Simulation summary

Compound, Space group, Method, Remark, Total spin moment [μB/formula unit]
ScMnNiPt, #216, GGA-PBEsol, another spin order may be lower, 4.43
SbPO2F4, #4, r2SCAN+D4, -, 0.00
NaMgAs, #166, r2SCAN+rVV10, -, 0.00
MnAlO2(OH)2, #6, r2SCAN meta-GGA, -, 0.00
ZrV3Se8, #166, rev-vdW-DF2, another spin order may be lower, 2.81
Fe5Co2Pt, #160, r2SCAN meta-GGA, another spin order may be lower, 18.62
Fe2SeS2, #15, r2SCAN+rVV10, -, 2.35
CrMoIr8, #83, r2SCAN meta-GGA, another spin order may be lower, 2.11